Computed values

Formula & Symmetry & Method & Result \\
\hline
ZrCuAs2 & I4/mmm & DFT-r2SCAN & principal component of the electric field gradient at the zirconium site 2.14 ×10²¹ V/m²; asymmetry parameter η of the Zr EFG tensor 0.00; abs(C$_{Q}$) for Zr 9.12 MHz; highest zero-field quadrupole resonance frequency of the Zr nuclei 2.73 MHz; principal component of the electric field gradient at the copper site 0.42 ×10²¹ V/m²; asymmetry parameter η of the Cu EFG tensor 0.00 \\
ScCo$_{2}$B$_{2}$C & I4/mmm & DFT-r2SCAN & principal component of the electric field gradient at the carbon site -1.79 ×10²¹ V/m²; asymmetry parameter η of the C EFG tensor 0.00 \\
Ca$_{3}$Y$_{3}$AgTe$_{8}$ & R-3m & r2SCAN+rVV10 & principal component of the electric field gradient at the silver site 0.59 ×10²¹ V/m²; asymmetry parameter η of the Ag EFG tensor 0.00; principal component of the electric field gradient at the calcium site 0.99 ×10²¹ V/m²; asymmetry parameter η of the Ca EFG tensor 0.12; abs(C$_{Q}$) for Ca 0.977 MHz; highest zero-field quadrupole resonance frequency of the Ca nuclei 0.209 MHz \\
YRh$_{3}$B$_{2}$ & P6/mmm & DFT-r2SCAN & principal component of the electric field gradient at the yttrium site 9.67 ×10²¹ V/m²; asymmetry parameter η of the Y EFG tensor 0.00; principal component of the electric field gradient at the rhodium site 6.50 ×10²¹ V/m²; asymmetry parameter η of the Rh EFG tensor 0.72; principal component of the electric field gradient at the boron site -0.41 ×10²¹ V/m²; asymmetry parameter η of the B EFG tensor 0.00 \\
Y$_{2}$NbFeSi$_{2}$ & P-4m2 & DFT-r2SCAN & principal component of the electric field gradient at the iron site 4.10 ×10²¹ V/m²; asymmetry parameter η of the Fe EFG tensor 0.00; principal component of the electric field gradient at the silicon site 2.08 ×10²¹ V/m²; asymmetry parameter η of the Si EFG tensor 0.85 \\
Fe2Pd6Ag & C2/m & DFT-r2SCAN & principal component of the electric field gradient at the iron site -3.57 ×10²¹ V/m²; asymmetry parameter η of the Fe EFG tensor 0.11; principal component of the electric field gradient at the silver site -0.77 ×10²¹ V/m²; asymmetry parameter η of the Ag EFG tensor 0.37 \\
Bi$_{2}$Cu$_{2}$ZrO$_{4}$S$_{2}$ & I4/mmm & DFT-r2SCAN & principal component of the electric field gradient at the oxygen site -2.29 ×10²¹ V/m²; asymmetry parameter η of the O EFG tensor 0.45; abs(C$_{Q}$) for O 1.42 MHz; highest zero-field quadrupole resonance frequency of the O nuclei 0.410 MHz; principal component of the electric field gradient at the sulfur site 1.90 ×10²¹ V/m²; asymmetry parameter η of the S EFG tensor 0.00 \\
Fr$_{2}$KPuBr$_{6}$ & Fm-3m & r2SCAN+U & principal component of the electric field gradient at the bromine site 6.40 ×10²¹ V/m²; asymmetry parameter η of the Br EFG tensor 0.04; abs(C$_{Q}$) for Br 47.8 MHz; highest zero-field quadrupole resonance frequency of the Br nuclei 23.9 MHz \\
TaNb2Au & P4mm & DFT-r2SCAN & principal component of the electric field gradient at the tantalum site 9.15 ×10²¹ V/m²; asymmetry parameter η of the Ta EFG tensor 0.00; abs(C$_{Q}$) for Ta 701 MHz; highest zero-field quadrupole resonance frequency of the Ta nuclei 150 MHz \\
Hf$_{6}$C$_{4}$P & Cmcm & DFT-r2SCAN & principal component of the electric field gradient at the phosphorus site -3.53 ×10²¹ V/m²; asymmetry parameter η of the P EFG tensor 0.80 \\
Ba$_{2}$CuAl$_{4}$Si$_{3}$ & P-4m2 & DFT-r2SCAN & principal component of the electric field gradient at the barium site -3.46 ×10²¹ V/m²; asymmetry parameter η of the Ba EFG tensor 0.46; abs(C$_{Q}$) for Ba 19.7 MHz; highest zero-field quadrupole resonance frequency of the Ba nuclei 10.2 MHz; principal component of the electric field gradient at the copper site -4.58 ×10²¹ V/m²; asymmetry parameter η of the Cu EFG tensor 0.00 \\
RbLiCoI$_{4}$ & P2$_{1}$/m & r2SCAN+U+rVV10 & principal component of the electric field gradient at the rubidium site -1.13 ×10²¹ V/m²; asymmetry parameter η of the Rb EFG tensor 0.69; abs(C$_{Q}$) for Rb 3.66 MHz; highest zero-field quadrupole resonance frequency of the Rb nuclei 1.97 MHz; principal component of the electric field gradient at the lithium site 0.031 ×10²¹ V/m²; asymmetry parameter η of the Li EFG tensor 0.97 \\
Zr3VSe6 & R-3 & DFT-r2SCAN & principal component of the electric field gradient at the vanadium site -0.51 ×10²¹ V/m²; asymmetry parameter η of the V EFG tensor 0.00; abs(C$_{Q}$) for V 0.639 MHz; highest zero-field quadrupole resonance frequency of the V nuclei 0.137 MHz; principal component of the electric field gradient at the selenium site -4.57 ×10²¹ V/m²; asymmetry parameter η of the Se EFG tensor 0.78 \\
AcIr$_{3}$Ge$_{2}$ & P6/mmm & DFT-r2SCAN & principal component of the electric field gradient at the actinium site 27.3 ×10²¹ V/m²; asymmetry parameter η of the Ac EFG tensor 0.00; principal component of the electric field gradient at the germanium site -6.67 ×10²¹ V/m²; asymmetry parameter η of the Ge EFG tensor 0.00; abs(C$_{Q}$) for Ge 31.6 MHz; highest zero-field quadrupole resonance frequency of the Ge nuclei 5.27 MHz \\
Ba$_{6}$AgI$_{5}$ & C2/m & r2SCAN+rVV10 & principal component of the electric field gradient at the silver site -2.08 ×10²¹ V/m²; asymmetry parameter η of the Ag EFG tensor 0.30 \\
Ti$_{2}$TaCo & P4/mmm & DFT-r2SCAN & principal component of the electric field gradient at the titanium site 0.31 ×10²¹ V/m²; asymmetry parameter η of the Ti EFG tensor 0.00; abs(C$_{Q}$) for Ti 1.86 MHz; highest zero-field quadrupole resonance frequency of the Ti nuclei 0.398 MHz; principal component of the electric field gradient at the tantalum site 0.97 ×10²¹ V/m²; asymmetry parameter η of the Ta EFG tensor 0.00 \\